Calculated properties

We ran r2SCAN with HSE06 band edges on an oxygen vacancy in Ba2NdSbO6 (space group R-3) (in the growth that favours it most) (remark: further charges may be stable) and found that its energy of defect formation with the Fermi level at the gap centre is 1.56 eV.

We ran HSE06 + spin-orbit coupling on holes in TiRuSi (space group Pnma) and found that its Seebeck coefficient at 600 K and a carrier concentration of 1e+18 cm⁻³ is 3 μV K⁻¹, its Seebeck coefficient at 600 K and a carrier concentration of 1e+19 cm⁻³ is 5 μV K⁻¹, its Seebeck coefficient at 600 K and a carrier concentration of 1e+20 cm⁻³ is 22 μV K⁻¹ and its Seebeck coefficient at 600 K and a carrier concentration of 1e+21 cm⁻³ is 44 μV K⁻¹.

When Cd2CP2O6Cl2·5H2O (space group P-1) is calculated with r2SCAN+rVV10, the in-plane me* is 1.1 m_e, the electron effective mass mn* (density of states) is 0.89 m_e, the effective DOS Nc (T = 300 K) is 2.1e+19 per cm³, the splitting between the lowest and second-lowest conduction bands is 0.30 eV, the hole effective mass is 19 m_e and the hole eff. mass (in-plane) is 14 m_e.

We ran DFT-r2SCAN on a (001)-oriented surface of PbHg3CdZn4Sn3O16 (space group P1) and found that its surface energy is 0.76 J m-2.